Simulation summary

crystal & symmetry & system & theory & remark & result \\
\hline
Y₂PdO₄ (yttrium palladium oxide) & Pbca, orthorhombic & - & r2SCAN meta-GGA & without LO-TO splitting & highest phonon wavenumber at q = 0 (without LO–TO splitting) 607 1/cm \\
CaCdHf₂O₆ (calcium cadmium hafnium oxide) & R3, rhombohedral & - & HSE06 hybrid DFT & - & computed band gap 4.78 eV \\
Li₂Ca₂Ta₃O₁₀ (lithium calcium tantalum oxide) & I4/mmm, tetragonal & - & r2SCAN meta-GGA & - & CIELAB lightness L* 30; color coordinate a* -4; b* -8; CIE 1976 a,b chroma 9 \\
RbSb(PO₄)₂ & P3̄, trigonal & - & r2SCAN meta-GGA & - & Sb quadrupolar coupling magnitude 10.9 MHz; frequency of the uppermost Sb NQR line 3.28 MHz; P-site V_zz -5.73 ×10²¹ V/m²; asymmetry parameter of the electric field gradient at P 0.00 \\
intermetallic LiTaIrGa & F4̄3m, cubic & - & r2SCAN meta-GGA & - & volume 14.3 Å³ per atom \\
Sc₂PS & R3̄m, rhombohedral & spin-orbit: if heavy & r2SCAN meta-GGA & - & phonon-limited resistivity at 300 K along the most conductive direction (r2SCAN, with any spin-orbit correction) 14.05 micro-ohm cm; maximum-to-minimum directional resistivity ratio from r2SCAN with any spin-orbit coupling correction 1.19; phonon-limited resistivity at 77 K from the Ziman formula (r2SCAN, including any spin-orbit correction) 1.33 micro-ohm cm; relative increase in electron-phonon resistivity with temperature at 300 K in r²SCAN (spin-orbit correction included, if any) 0.398 % per K; electron Drude lifetime τ_D at T = 300 K from r2SCAN, with spin–orbit correction if any 12.9 fs; r²SCAN intraband plasma frequency with spin-orbit coupling correction, if any 5.06 eV \\
wurtzite-derived Mg2SbN3 & Cmc21 & - & r2SCAN meta-GGA & - & crystallographic density D_x 4.35 g/cm³; energy above the lowest-energy combination of other phases -14 meV/atom; cohesion energy 3.92 eV per atom \\
CaZnSe₂ (calcium zinc selenide) & R3̄m, rhombohedral & - & r2SCAN meta-GGA & - & volume 22.3 Å³ per atom \\
CrRuAs2 & Pmn21 & - & r2SCAN meta-GGA & - & Bader volume averaged over Cr sites 10.5 Å3; Bader volume averaged over Ru sites 15.9 Å3; Bader volume averaged over As sites 17.9 Å3 \\
SrCu₂(TeO₃)₂Cl₂ & P2₁, monoclinic & - & r2SCAN+U & - & ΔE_hull 0.0 meV/atom; crystallographic density D_x 4.87 g/cm³; formation energy with SOC -1.473 eV per atom \\
CsRbNiCl₄ (cesium rubidium nickel chloride) & P2₁/m, monoclinic & - & r2SCAN+U+rVV10 & - & electron density-of-states effective mass 24 m_0; effective density of states in the conduction band at 300 K 2.9e+21 cm^-3; energy difference from the first conduction band to the next with the same spin 0.00 eV; m_h* 6.2 m_0; m_dh* 4.9 m_0; N_V (300 K) 2.7e+20 cm^-3 \\
Hf₂Se₃ (hafnium selenide) & R3̄, rhombohedral & - & r2SCAN meta-GGA & - & shear modulus 46.9 GPa; Young's modulus (Y) 116 GPa; Poisson ratio 0.24; crystallographic density D_x 8.60 g/cm³; bulk modulus B 74.0 GPa; universal anisotropy index (5G_V/G_R + K_V/K_R − 6) 0.35 \\
HfRu₂Si₂ (hafnium ruthenium silicide) & I4/mmm, tetragonal & (100) facet, film thickness 8.1 Å & r2SCAN-L & - & electron work function 4.70 eV \\
alpha-quartz-type GaAsO4 & P3121 & O vacancy, site 6c at 0.1 0.7 0.79 & r2SCAN with HSE06 band edges & further charges may be stable & full width at half maximum of the emission band at 300 K for electron capture at charge +2 0.76 eV \\
intermetallic Ba₂MgCu & R3m, rhombohedral & - & MACE-MPA-0 (machine-learned potential) & - & heat of formation -0.01 eV per atom \\
nitrogen(III) fluoride & P6₃, hexagonal & - & HSE06 hybrid DFT & - & computed lowest direct bandgap 9.15 eV \\
LiYAs2O7 & C2 & - & r2SCAN meta-GGA & - & ΔE_hull 69 meV/atom; cohesion energy 4.99 eV per atom; crystallographic density D_x 3.93 g/cm³ \\
Co₂MnNiB₂ (cobalt manganese nickel boride) & Fmm2, orthorhombic & applied [001]–[100] shear of +1.5% & MACE-MPA-0 (machine-learned potential) & - & softest optical mode frequency at q = 0 (negative if unstable) 138.2 1/cm \\
SnZrS₂Te₂ & Cm, monoclinic & - & r2SCAN meta-GGA & - & near-Fermi-level density of states (DOS, window half-width ≈ 0.2 eV) 0.180 states/eV per atom \\
YMn₂Si₂C & P4/mmm, tetragonal & - & r2SCAN meta-GGA & - & heat of formation -0.46 eV per atom \\
MgZnTe2 & Pmn21 & - & HSE06 hybrid DFT & - & computed band gap 2.70 eV \\
La₂TeS₂ & P3̄m1, trigonal & - & HSE06+D3 & - & volume 28.8 Å³ per atom \\
CsMo₃O₈ (cesium molybdenum oxide) & P3̄m1, trigonal & - & r2SCAN+U & - & average Cs Bader charge 0.91 e; average Mo Bader charge 2.56 e; average O Bader charge -1.08 e \\
intermetallic Zr₂V₃Mn & R3̄m, rhombohedral & - & r2SCAN meta-GGA & - & worst-axis resistivity scaling figure of merit ρ_0 × λ 17.8 ×10⁻¹⁶ Ω m²; current spin polarisation P -5 % \\
ordered MgS₀.₅Se₀.₅ & R3̄m, rhombohedral & - & r2SCAN meta-GGA & - & B_0 73 GPa \\
CaAg₂F₅ (calcium silver fluoride) & Pbcn, orthorhombic & - & r2SCAN meta-GGA & - & average Ag Bader charge 1.03 e; average Ca Bader charge 1.66 e; average F Bader charge -0.74 e \\
Sr₄O₂(SO₄)S & P1, triclinic & - & r2SCAN meta-GGA & - & volume 18.0 Å³ per atom \\
Ca₂ZrVO₆ (calcium zirconium vanadium oxide) & P2₁/c, monoclinic & - & r2SCAN+U & - & ΔE_hull 26 meV/atom; crystallographic density D_x 4.46 g/cm³ \\
Ca₂ScPuO₆ (calcium scandium plutonium oxide) & P2₁/c, monoclinic & - & r2SCAN+U & - & ΔE_hull 21 meV/atom; crystallographic density D_x 5.86 g/cm³ \\
intermetallic Ca₃YGa₄ & P4/mmm, tetragonal & - & r2SCAN meta-GGA & - & Bader volume averaged over Ca sites 14.7 Å3; Bader volume averaged over Y sites 17.5 Å3; Bader volume averaged over Ga sites 32.3 Å3 \\
CsNb(PO4)2 & C2/m & - & r2SCAN meta-GGA & - & valence-band separation E_v1 − E_v2 0.06 eV \\
Mg₃VI₈ (magnesium vanadium iodide) & R3̄m, rhombohedral & - & HSE06 hybrid DFT & - & computed lowest direct bandgap 3.83 eV; computed E_g (with SOC) 3.78 eV \\